DFT results

r2SCAN+rVV10 predicts that AuTaO4 (space group C2/c) has a magnetic moment of 0.00 μB per atom. r²SCAN gives Pt31HfS32 (space group Imm2) a magnetic moment of 0.00 μB per atom. MS1 predicts that FeAlGe (space group I4mm) has a magnetic moment of 0.33 μB per atom. r2SCAN+U predicts that Sr2CuPdO5 (space group Cmc21) has a magnetic moment of 0.00 μB per atom.